{"compound": "MnRhIrPt", "space_group": "Pmmm", "method": "r2SCAN + spin-orbit coupling", "Ir orbital magnetic moment (spin quantization axis along a) [μB]": -0.032, "orbital moment μL of Ir for b-axis magnetisation [μB]": -0.029}
{"compound": "InPt9V2", "space_group": "P4/mmm, tetragonal", "method": "r2SCAN + spin-orbit coupling", "m_orb(V) for M ∥ c [μB]": 0.042, "V orbital magnetic moment (spin quantization axis along a) [μB]": 0.037}
{"compound": "Fe2MoNi", "space_group": "I-4m2, tetragonal", "method": "r2SCAN + spin-orbit coupling", "m_orb(Ni) for M ∥ c [μB]": -0.002, "Ni orbital magnetic moment (spin quantization axis along a) [μB]": 0.008}
{"compound": "CrPZr", "space_group": "Pnma, orthorhombic", "method": "r2SCAN + spin-orbit coupling", "m_orb(Zr) for M ∥ c [μB]": -0.003, "Zr orbital magnetic moment (spin quantization axis along a) [μB]": -0.002}
{"compound": "CoGa3Rh2", "space_group": "P4/mmm, tetragonal", "method": "r2SCAN + spin-orbit coupling", "m_orb(Co) for M ∥ c [μB]": 0.038, "orbital moment μL of Co for b-axis magnetisation [μB]": 0.038}
{"compound": "Ir3MnV2", "space_group": "Cmmm, orthorhombic", "method": "r2SCAN + spin-orbit coupling", "orbital moment μL of Mn for b-axis magnetisation [μB]": 0.056, "m_orb(V) for M ∥ c [μB]": 0.024, "m_orb(Mn) for M ∥ c [μB]": 0.040}
{"compound": "CuFeRb2Se4", "space_group": "Fddd, orthorhombic", "method": "r2SCAN + spin-orbit coupling", "Cu orbital magnetic moment (spin quantization axis along a) [μB]": 0.001, "Fe orbital magnetic moment (spin quantization axis along a) [μB]": 0.084, "orbital moment μL of Cu for b-axis magnetisation [μB]": 0.005}
{"compound": "Cl5CuTlV", "space_group": "C2/c, monoclinic", "method": "r2SCAN + spin-orbit coupling", "orbital moment μL of Cu for b-axis magnetisation [μB]": 0.018, "orbital moment μL of V for b-axis magnetisation [μB]": -0.033}
{"compound": "Al2NiPt6", "space_group": "Fmmm, orthorhombic", "method": "r2SCAN + spin-orbit coupling", "Ni orbital magnetic moment (spin quantization axis along a) [μB]": -0.012}
{"compound": "Se2V", "space_group": "C2/m, monoclinic", "method": "r2SCAN + spin-orbit coupling", "orbital moment μL of V for b-axis magnetisation [μB]": -0.025}
{"compound": "CoInNiSc", "space_group": "F-43m, cubic", "method": "r2SCAN + spin-orbit coupling", "m_orb(Co) for M ∥ c [μB]": 0.056, "m_orb(Ni) for M ∥ c [μB]": 0.022, "Co orbital magnetic moment (spin quantization axis along a) [μB]": 0.059, "Ni orbital magnetic moment (spin quantization axis along a) [μB]": 0.010}
{"compound": "AsIrMgO6", "space_group": "P-31c, trigonal", "method": "r2SCAN + spin-orbit coupling", "m_orb(Ir) for M ∥ c [μB]": 0.133, "orbital moment μL of Ir with magnetisation parallel to [1 −1 0] [μB]": 0.239}
{"compound": "NbV5Mn6", "space_group": "Cmmm", "method": "r2SCAN + spin-orbit coupling", "orbital moment μL of Nb for b-axis magnetisation [μB]": -0.022, "m_orb(Nb) for M ∥ c [μB]": -0.021}
{"compound": "BiCrS2", "space_group": "R-3m, rhombohedral", "method": "r2SCAN + spin-orbit coupling", "Cr orbital magnetic moment (spin quantization axis along a) [μB]": -0.022}
{"compound": "L10 AuFe", "method": "r2SCAN + spin-orbit coupling", "m_orb(Au) for M ∥ c [μB]": 0.027}
{"compound": "CoIr2MnTa2Zn2", "space_group": "P-4m2, tetragonal", "method": "r2SCAN + spin-orbit coupling", "m_orb(Ta) for M ∥ c [μB]": -0.016, "m_orb(Co) for M ∥ c [μB]": 0.063, "Co orbital magnetic moment (spin quantization axis along a) [μB]": 0.060}